Calculated properties

r²SCAN gives Al₄AsP₂Sb (P3m1) a volume of the conventional unit cell of 185.3 Å³ and a number of formula units Z of 1.
SevenNet-l3i5 (machine-learned potential) gives Cs5AuO2Te (P4/mmm) a volume of the conventional unit cell of 364.3 Å³, a number of formula units Z of 1 and a volume per atom of 40.48 Å³.
r²SCAN gives Hf₁₂NbO₃₂Sn₃ (P1) a volume of the conventional unit cell (48 atoms) of 584.2 Å³.
SG4 gives HfTi2Ga4 (Immm) a volume of the conventional unit cell of 225.8 Å³ and a number of formula units Z of 2.
SevenNet-l3i5 (machine-learned potential) predicts that Al₃AsP₂ (P3m1) has a volume of the conventional unit cell (6 atoms) of 129.6 Å³ and a volume per atom of 21.59 Å³.
PET-OMAD-S (machine-learned potential) gives Y2Sc4InGaC2 (I4/mmm) a volume of the conventional unit cell of 389.3 Å³ and a number of atoms in the cell of 20.
r²SCAN gives CuTe₂Y (P3m1) a volume of the conventional unit cell (Z = 1) of 112.8 Å³.
GGA-PBEsol predicts that ordered Mg₀.₂₅Hg₀.₇₅Se (Pm3̄m) has a volume of the conventional unit cell (8 atoms) of 178.7 Å³.